Ag2MnSnS4 in Pmn21; r2SCAN shifted to the HSE06 gap; calculated onset energy in excess of the band gap E<sub>g</sub> 0.07 eV; direct absorption edge (α = 10 μm⁻¹) 3.14 eV; α<sub>direct</sub> at λ = 589 nm 5.3 per μm; ideal solar cell efficiency for a 0.5 μm thick absorber with direct absorption only 26.6 %
Al<sub>2</sub>SiTe<sub>6</sub> in C2/c, monoclinic; r2SCAN+rVV10 shifted to the HSE06 gap; calculated onset energy in excess of the band gap E<sub>g</sub> 0.15 eV; direct absorption edge (α = 10 μm⁻¹) 2.34 eV; α<sub>direct</sub> at λ = 589 nm 3.0 per μm; ideal solar cell efficiency for a 0.5 μm thick absorber with direct absorption only 19.9 %
Ba<sub>2</sub>CaGaTe<sub>5</sub> in Cmc2<sub>1</sub>, orthorhombic; r2SCAN+rVV10 shifted to the HSE06 gap; calculated onset energy in excess of the band gap E<sub>g</sub> 0.26 eV; direct absorption edge (α = 10 μm⁻¹) 0.93 eV; α<sub>direct</sub> at λ = 589 nm 11 per μm; ideal solar cell efficiency for a 0.5 μm thick absorber with direct absorption only 15.1 %
AgPuTeSe in C2/m, monoclinic; r2SCAN+rVV10 shifted to the HSE06 gap; calculated onset energy in excess of the band gap E<sub>g</sub> 0.35 eV; direct absorption edge (α = 10 μm⁻¹) 2.62 eV; α<sub>direct</sub> at λ = 589 nm 6.6 per μm; ideal solar cell efficiency for a 0.5 μm thick absorber with direct absorption only 17.9 %
ZnSnAsP in R3m, rhombohedral; r2SCAN shifted to the HSE06 gap; calculated onset energy in excess of the band gap E<sub>g</sub> 0.08 eV; direct absorption edge (α = 10 μm⁻¹) 1.95 eV; α<sub>direct</sub> at λ = 589 nm 15 per μm; ideal solar cell efficiency for a 0.5 μm thick absorber with direct absorption only 16.2 %
CsHgBr<sub>3</sub> in C2/c, monoclinic; r2SCAN+rVV10 shifted to the HSE06 gap; calculated onset energy in excess of the band gap E<sub>g</sub> 0.47 eV; direct absorption edge (α = 10 μm⁻¹) 3.04 eV; α<sub>direct</sub> at λ = 589 nm 0.00 per μm; ideal solar cell efficiency for a 0.5 μm thick absorber with direct absorption only 10.4 %
Fe<sub>3</sub>V<sub>2</sub>W(PO<sub>4</sub>)<sub>6</sub> in R3, rhombohedral; r2SCAN+U shifted to the HSE06 gap; calculated onset energy in excess of the band gap E<sub>g</sub> 0.01 eV; direct absorption edge (α = 10 μm⁻¹) 1.82 eV; ideal solar cell efficiency for a 0.5 μm thick absorber with direct absorption only 24.4 %
Li<sub>2</sub>PmSmSe<sub>4</sub> in P2/m, monoclinic; r2SCAN shifted to the HSE06 gap (remark: 4f levels left out); calculated onset energy in excess of the band gap E<sub>g</sub> 0.98 eV; direct absorption edge (α = 10 μm⁻¹) 3.22 eV; α<sub>direct</sub> at λ = 589 nm 0.00 per μm; ideal solar cell efficiency for a 0.5 μm thick absorber with direct absorption only 2.1 %
Cs<sub>2</sub>Zr<sub>7</sub>CI<sub>18</sub> in R-3, rhombohedral; r2SCAN shifted to the HSE06 gap + SOC; calculated onset energy in excess of the band gap E<sub>g</sub> 0.08 eV; direct absorption edge (α = 10 μm⁻¹) 1.47 eV; α<sub>direct</sub> at λ = 589 nm 0.61 per μm; ideal solar cell efficiency for a 0.5 μm thick absorber with direct absorption only 4.3 %
AgHgSBr in Pmma, orthorhombic; r2SCAN+rVV10 shifted to the HSE06 gap; calculated onset energy in excess of the band gap E<sub>g</sub> 0.32 eV; direct absorption edge (α = 10 μm⁻¹) 3.67 eV; α<sub>direct</sub> at λ = 589 nm 0.00 per μm; ideal solar cell efficiency for a 0.5 μm thick absorber with direct absorption only 7.1 %
TlCdFe<sub>2</sub>Cl<sub>8</sub> in P1, triclinic; r2SCAN+U+rVV10 shifted to the HSE06 gap; calculated onset energy in excess of the band gap E<sub>g</sub> 1.17 eV; direct absorption edge (α = 10 μm⁻¹) 3.68 eV; α<sub>direct</sub> at λ = 589 nm 0.00 per μm; ideal solar cell efficiency for a 0.5 μm thick absorber with direct absorption only 4.5 %
Fe<sub>2</sub>TiV<sub>3</sub>(PO<sub>4</sub>)<sub>6</sub> in P1, triclinic; r2SCAN+U shifted to the HSE06 gap; calculated onset energy in excess of the band gap E<sub>g</sub> 0.01 eV; direct absorption edge (α = 10 μm⁻¹) 1.63 eV; α<sub>direct</sub> at λ = 589 nm 2.6 per μm; ideal solar cell efficiency for a 0.5 μm thick absorber with direct absorption only 20.4 %
K3Bi2PaO9 in P-3m1; r2SCAN shifted to the HSE06 gap; calculated onset energy in excess of the band gap E<sub>g</sub> 0.05 eV; direct absorption edge (α = 10 μm⁻¹) 2.63 eV; α<sub>direct</sub> at λ = 589 nm 6.0 per μm; ideal solar cell efficiency for a 0.5 μm thick absorber with direct absorption only 31.1 %
LaPoF in P63/mmc; r2SCAN shifted to the HSE06 gap; calculated onset energy in excess of the band gap E<sub>g</sub> 0.08 eV; direct absorption edge (α = 10 μm⁻¹) 2.50 eV; α<sub>direct</sub> at λ = 589 nm 3.3 per μm; ideal solar cell efficiency for a 0.5 μm thick absorber with direct absorption only 28.5 %
Tl<sub>2</sub>SrInI<sub>6</sub> in R3, rhombohedral; r2SCAN+rVV10 shifted to the HSE06 gap; calculated onset energy in excess of the band gap E<sub>g</sub> 0.12 eV; direct absorption edge (α = 10 μm⁻¹) 0.75 eV; α<sub>direct</sub> at λ = 589 nm 6.3 per μm; ideal solar cell efficiency for a 0.5 μm thick absorber with direct absorption only 6.0 %
Li<sub>2</sub>CdIrF<sub>8</sub> in Cmmm, orthorhombic; r2SCAN shifted to the HSE06 gap; calculated onset energy in excess of the band gap E<sub>g</sub> 2.57 eV; direct absorption edge (α = 10 μm⁻¹) 5.37 eV; α<sub>direct</sub> at λ = 589 nm 0.00 per μm; ideal solar cell efficiency for a 0.5 μm thick absorber with direct absorption only 1.3 %
Na<sub>2</sub>Ce<sub>2</sub>NpS<sub>6</sub> in C2/m, monoclinic; r2SCAN+rVV10 shifted to the HSE06 gap; calculated onset energy in excess of the band gap E<sub>g</sub> 0.04 eV; direct absorption edge (α = 10 μm⁻¹) 2.30 eV; α<sub>direct</sub> at λ = 589 nm 0.00 per μm; ideal solar cell efficiency for a 0.5 μm thick absorber with direct absorption only 12.5 %
YCu<sub>2</sub>O<sub>4</sub> in C2/c, monoclinic; r2SCAN shifted to the HSE06 gap; calculated onset energy in excess of the band gap E<sub>g</sub> 0.05 eV; direct absorption edge (α = 10 μm⁻¹) 1.92 eV; α<sub>direct</sub> at λ = 589 nm 16 per μm; ideal solar cell efficiency for a 0.5 μm thick absorber with direct absorption only 21.1 %
Sr<sub>5</sub>Ag<sub>2</sub>O<sub>8</sub> in I4/mmm, tetragonal; r2SCAN shifted to the HSE06 gap; calculated onset energy in excess of the band gap E<sub>g</sub> 0.69 eV; direct absorption edge (α = 10 μm⁻¹) 3.53 eV; α<sub>direct</sub> at λ = 589 nm 0.00 per μm; ideal solar cell efficiency for a 0.5 μm thick absorber with direct absorption only 5.2 %
LuScN<sub>2</sub> in R-3m, rhombohedral; r2SCAN shifted to the HSE06 gap; calculated onset energy in excess of the band gap E<sub>g</sub> 0.90 eV; direct absorption edge (α = 10 μm⁻¹) 1.84 eV; α<sub>direct</sub> at λ = 589 nm 18 per μm; ideal solar cell efficiency for a 0.5 μm thick absorber with direct absorption only 10.3 %
Pb<sub>3</sub>Yb<sub>4</sub>O<sub>12</sub> in P-1, triclinic; r2SCAN shifted to the HSE06 gap; calculated onset energy in excess of the band gap E<sub>g</sub> 0.11 eV; direct absorption edge (α = 10 μm⁻¹) 3.37 eV; α<sub>direct</sub> at λ = 589 nm 0.00 per μm; ideal solar cell efficiency for a 0.5 μm thick absorber with direct absorption only 9.5 %
AgPb2US5 in Cmc21; r2SCAN+rVV10 shifted to the HSE06 gap; calculated onset energy in excess of the band gap E<sub>g</sub> 0.31 eV; direct absorption edge (α = 10 μm⁻¹) 2.44 eV; α<sub>direct</sub> at λ = 589 nm 2.6 per μm; ideal solar cell efficiency for a 0.5 μm thick absorber with direct absorption only 21.8 %
selenium disulphide (SeS<sub>2</sub>) in C2, monoclinic; r2SCAN+rVV10 shifted to the HSE06 gap; calculated onset energy in excess of the band gap E<sub>g</sub> 0.12 eV; direct absorption edge (α = 10 μm⁻¹) 2.67 eV; α<sub>direct</sub> at λ = 589 nm 0.00 per μm; ideal solar cell efficiency for a 0.5 μm thick absorber with direct absorption only 14.9 %
LiURuO6 in P-31c; r2SCAN shifted to the HSE06 gap; calculated onset energy in excess of the band gap E<sub>g</sub> 0.22 eV; direct absorption edge (α = 10 μm⁻¹) 2.54 eV; α<sub>direct</sub> at λ = 589 nm 0.00 per μm; ideal solar cell efficiency for a 0.5 μm thick absorber with direct absorption only 12.2 %